{"formula": "monoclinic Ac2LaRb3S6", "sg": "C2/m", "xc": "r2SCAN+rVV10", "calculated energy band gap [eV]": 3.1}
{"formula": "tetragonal ordered PbTe0.75S0.25", "sg": "P4/mmm", "xc": "DFT-HSE06", "calculated energy band gap [eV]": 0.6}